DFT results

formula  space group  case  theory  remark  result
AtI$_{7}$Pb$_{4}$  Cm  -  rev-vdW-DF2  doubtful: it includes the strain energy of another functional's geometry  energy of mixing from PbAt2 and PbI2 in the P63mc structure 0.224 meV/atom
C$_{2}$PSc$_{4}$  Cmcm  -  r2SCAN  -  plasma frequency 1.16 eV; rms Fermi velocity 2.18 ×10⁵ m/s; resistivity times mean free path 95.8 ×10⁻¹⁶ Ω m²; lowest plasma frequency 0.27 eV; highest plasma frequency 1.44 eV; resistivity times mean free path along best axis 58.6 ×10⁻¹⁶ Ω m²
Ag$_{10}$O$_{13}$Si$_{4}$  P$\bar{1}$  hydrogen in an interstitial position  HSE06  -  transition level above valence band (+1/0) 1.58 eV; transition level below conduction band (+1/0) 0.05 eV
TiVC  I-42d  -  r2SCAN  -  density 5.11 g/cm³; energy above competing phases 69 meV/atom; cohesive energy 6.28 eV/atom; states at Fermi level 0.44 per eV per atom
AcCl$_{6}$Cs$_{2}$Tl  P2$_{1}$/c  -  r2SCAN+rVV10  -  calculated least direct gap 4.81 eV; calculated band gap with spin-orbit coupling 4.35 eV
AuI$_{3}$Rb  C2/m  -  r2SCAN+rVV10  -  elastic constant (C46) -2.6 GPa
Al$_{3}$La$_{2}$Pt$_{4}$Si  P$\bar{4}$m2  -  r2SCAN  -  interband ε2 (0.5 eV) 68; interband ε2 (0.75 eV) 51; interband ε2 (1 eV) 35; interband ε2 (1.25 eV) 29; interband ε2 (1.5 eV) 20; interband ε2 (2 eV) 11
CSi$_{9}$Y$_{15}$  P6$_{3}$mc  -  r2SCAN  -  formation energy -0.79 eV/atom
La$_{2}$NbO$_{10}$RbTi$_{2}$  P4mm  -  r2SCAN  -  formation energy -3.34 eV/atom
MoNiP$_{2}$Sr (100) surface  I$\bar{4}$m2  t$_{film}$ = 3.9 Å  HSE06  doubtful: it includes the strain energy of another functional's geometry  surface energy 1.15 J/m2
Cs3TaTe2S2  Fmm2  -  r2SCAN+rVV10  -  hole mass (along b) 1.0 m_e; hole mass (along c) 1.6 m_e
AlZn$_{3}$  R$\bar{3}$m  -  r2SCAN  -  spin polarisation of the current, negative for the minority spin 0.00 %; lowest plasma frequency of any direction 7.52 eV; highest plasma frequency of any direction 8.06 eV; resistivity times mean free path 10.4 10⁻¹⁶ Ω m²; resistivity times mean free path, along the best axis 10.2 10⁻¹⁶ Ω m²; resistivity times mean free path, along the worst axis 10.4 10⁻¹⁶ Ω m²